Computed values

Crystal, Space group, Functional, Result
Cr2InPd9, P4/mmm, DFT (r2SCAN), elastic constant (C11) 205 GPa; elastic constant (C12) 146 GPa; elastic constant (C13) 147 GPa; elastic constant (C33) 200 GPa; elastic constant (C44) 82.4 GPa; elastic constant (C66) 84.9 GPa
Al3LaPt2, P6/mmm, DFT (r2SCAN), elastic constant (C11) 192 GPa; elastic constant (C12) 78.9 GPa; elastic constant (C13) 98.6 GPa; elastic constant (C33) 246 GPa; elastic constant (C44) 61.0 GPa
trinickel boride (Ni3B), P2_1/m, DFT (r2SCAN), elastic constant (C11) 299 GPa; elastic constant (C12) 184 GPa; elastic constant (C13) 191 GPa; elastic constant (C22) 297 GPa; elastic constant (C23) 226 GPa; elastic constant (C33) 293 GPa
AgCrF6, P-1, r2SCAN+U, elastic constant (C11) 64.5 GPa; elastic constant (C12) 9.8 GPa; elastic constant (C13) 29.5 GPa; elastic constant (C22) 41.5 GPa; elastic constant (C23) 22.0 GPa; elastic constant (C33) 68.6 GPa
As4V5, I4/m, DFT (r2SCAN), elastic constant (C11) 147 GPa; elastic constant (C12) 87.5 GPa; elastic constant (C13) 46.5 GPa; elastic constant (C33) 170 GPa; elastic constant (C44) 101 GPa; elastic constant (C66) 68.1 GPa
Ga5P3STe2, Pmm2, DFT (r2SCAN), elastic constant (C11) 124 GPa; elastic constant (C12) 16.0 GPa; elastic constant (C13) 37.6 GPa; elastic constant (C22) 143 GPa; elastic constant (C23) 39.3 GPa; elastic constant (C33) 89.3 GPa
AgBiLaSb, P4/nmm, r2SCAN+rVV10, elastic constant (C11) 119 GPa; elastic constant (C12) 54.6 GPa; elastic constant (C13) 43.9 GPa; elastic constant (C33) 80.6 GPa; elastic constant (C44) 34.8 GPa; elastic constant (C66) 51.2 GPa
La2GaAl3, Pmm2, DFT (r2SCAN), elastic constant (C11) 153 GPa; elastic constant (C12) 34.4 GPa; elastic constant (C13) 38.6 GPa; elastic constant (C22) 91.3 GPa; elastic constant (C23) 34.1 GPa; elastic constant (C33) 155 GPa
As3Ca2GeRh4, P-4m2, DFT (r2SCAN), elastic constant (C11) 175 GPa; elastic constant (C12) 93.4 GPa; elastic constant (C13) 109 GPa; elastic constant (C33) 202 GPa; elastic constant (C44) 50.1 GPa; elastic constant (C66) 47.0 GPa
CO3Ti8, C2/m, DFT (r2SCAN), elastic constant (C11) 394 GPa; elastic constant (C12) 97.2 GPa; elastic constant (C13) 98.3 GPa; elastic constant (C22) 379 GPa; elastic constant (C23) 76.5 GPa; elastic constant (C33) 384 GPa
K3LaO8P2, P2_1/m, DFT (r2SCAN), elastic constant (C46) -1.3 GPa
C14H20CoSi2, P2_1, r2SCAN+rVV10, elastic constant (C44) 4.7 GPa; elastic constant (C55) 5.0 GPa; elastic constant (C66) 8.8 GPa; elastic constant (C15) -1.0 GPa; elastic constant (C25) 0.5 GPa; elastic constant (C35) 0.5 GPa
calcium sulfite hemihydrate (Ca2(SO3)2·H2O), -, DFT (r2SCAN), elastic constant (C44) 22.9 GPa; elastic constant (C55) 37.5 GPa; elastic constant (C66) 33.2 GPa
Ca2Ge3MgZn4, P-4m2, DFT (r2SCAN), elastic constant (C11) 123 GPa; elastic constant (C12) 33.9 GPa; elastic constant (C13) 31.8 GPa; elastic constant (C33) 140 GPa; elastic constant (C44) 44.5 GPa; elastic constant (C66) 35.1 GPa
calcite-type indium borate, -, DFT (r2SCAN), elastic constant (C11) 337 GPa; elastic constant (C12) 143 GPa; elastic constant (C13) 119 GPa; elastic constant (C33) 199 GPa; elastic constant (C44) 72.3 GPa; elastic constant (C14) 22.3 GPa
CH6N8O5, P2_1/m, r2SCAN+rVV10, elastic constant (C46) 0.2 GPa
In2Sr3Zn4, C2/m, DFT (r2SCAN), elastic constant (C46) -4.8 GPa
strontium disulfide (SrS2), I4/mcm, DFT (r2SCAN), elastic constant (C11) 88.0 GPa; elastic constant (C12) 54.4 GPa; elastic constant (C13) 24.2 GPa; elastic constant (C33) 94.8 GPa; elastic constant (C44) 27.9 GPa; elastic constant (C66) 57.6 GPa
CoO6Sr3Zn, C2/c, r2SCAN+U, elastic constant (C46) -15.2 GPa
ν-samarium borate, -, DFT (r2SCAN), elastic constant (C24) -7.9 GPa; elastic constant (C25) -17.0 GPa; elastic constant (C26) -55.5 GPa; elastic constant (C34) -38.5 GPa; elastic constant (C35) -52.0 GPa; elastic constant (C36) -2.6 GPa
Mg2O18Ru7, P-1, DFT (r2SCAN), elastic constant (C44) 94.9 GPa; elastic constant (C55) 65.2 GPa; elastic constant (C66) 52.8 GPa; elastic constant (C14) 14.9 GPa; elastic constant (C15) -4.6 GPa; elastic constant (C16) -16.0 GPa
ferric molybdate (Fe2Mo3O12), P-1, r2SCAN+U, elastic constant (C44) 34.5 GPa; elastic constant (C55) 24.3 GPa; elastic constant (C66) 25.0 GPa; elastic constant (C14) -2.2 GPa; elastic constant (C15) 20.7 GPa; elastic constant (C16) -7.3 GPa
calcium zirconium sulfide (CaZrS3), Pnma, DFT (r2SCAN), elastic constant (C11) 102 GPa; elastic constant (C12) 51.0 GPa; elastic constant (C13) 60.1 GPa; elastic constant (C22) 139 GPa; elastic constant (C23) 52.4 GPa; elastic constant (C33) 94.5 GPa
PtZnAl2, Cmcm, DFT (r2SCAN), elastic constant (C44) 53.4 GPa; elastic constant (C55) 77.9 GPa; elastic constant (C66) 70.7 GPa
Br2Ge3La3, C2/m, r2SCAN+rVV10, elastic constant (C11) 101 GPa; elastic constant (C12) 42.9 GPa; elastic constant (C13) 33.3 GPa; elastic constant (C22) 101 GPa; elastic constant (C23) 44.7 GPa; elastic constant (C33) 104 GPa
GdGeKS4, P2_1, r2SCAN+rVV10 and HSE06, elastic constant (C11) 77.6 GPa; elastic constant (C12) 15.2 GPa; elastic constant (C13) 13.6 GPa; elastic constant (C22) 70.6 GPa; elastic constant (C23) 10.4 GPa; elastic constant (C33) 42.6 GPa
As2GaS3Sc6, C2/m, DFT (r2SCAN), elastic constant (C46) -13.1 GPa
AgNi2Sr2, Immm, DFT (r2SCAN), elastic constant (C11) 96.9 GPa; elastic constant (C12) 58.1 GPa; elastic constant (C13) 31.9 GPa; elastic constant (C22) 67.8 GPa; elastic constant (C23) 38.4 GPa; elastic constant (C33) 79.4 GPa
Ni2TaTi3, P4/mmm, DFT (r2SCAN), elastic constant (C11) 233 GPa; elastic constant (C12) 104 GPa; elastic constant (C13) 154 GPa; elastic constant (C33) 172 GPa; elastic constant (C44) 71.1 GPa; elastic constant (C66) 30.0 GPa
CdAlBiTe, R3m, r2SCAN+rVV10 and r2SCAN, elastic constant (C11) 73.3 GPa; elastic constant (C12) 30.4 GPa; elastic constant (C13) 26.9 GPa; elastic constant (C33) 84.1 GPa; elastic constant (C44) 16.7 GPa; elastic constant (C14) -6.2 GPa
CaCo3O14P4, P2_1/c, r2SCAN+U, elastic constant (C46) -7.0 GPa
Au5Mg6Ni, Cmmm, DFT (r2SCAN), elastic constant (C44) 59.9 GPa; elastic constant (C55) 60.8 GPa; elastic constant (C66) 12.6 GPa